First-principles data

| Crystal | Case | Method | Remark | Net spin moment (charge +4) [μB] |
|---|---|---|---|---|
| AlN (aluminum nitride) | C substituting for N (C_N) | HSE | C_N(+4) may not be converged | 1 |